Calculated properties

At the MS-B86bl level, NbCoNiAl (P4_2/mmc, tetragonal) (remark: doubtful: it includes the strain energy of another functional's geometry) shows a configurational energy (F-43m ordering taken as zero) of -26.17 meV/atom.
According to r2SCAN meta-GGA, Ca2Zn12Al5 (R-3m, rhombohedral) has an average Bader charge of Ca of 1.35 e, an average Bader charge of Zn of -0.44 e and an average Bader charge of Al of 0.53 e.
At the HSE06 with r²SCAN's spin-orbit shift level, germanium diiodide/phosphorene bilayer shows a theoretical bandgap of phosphorene of 1.55 eV and a theoretical bandgap of GeI2 of 2.66 eV.
At the r2SCAN meta-GGA level, the (100) facet of Ho3FeB7 (Cmcm, orthorhombic) (Ho3FeB7-terminated, with Ho3FeB7 beneath) shows a direction-averaged surface stress (tensile positive) of 2.6 N/m.
At the HSE06 hybrid DFT level, Eu2VMoO8 (I-4, tetragonal) shows a theoretical energy band gap of 0.00 eV.
According to r2SCAN meta-GGA, MgCd3(SeO3)4 (P-1, triclinic) has an average Bader charge of Mg of 1.78 e, an average Bader charge of Cd of 1.40 e, an average Bader charge of Se of 2.05 e and an average Bader charge of O of -1.18 e.
At the HISS+SOC level, LaScCu2O4 (P-3m1, trigonal) shows a theoretical minimum vertical band gap of 4.211 eV.
At the r2SCAN meta-GGA level, HgBeS2 (Pmn2_1, orthorhombic) shows an ε_s of 13.2.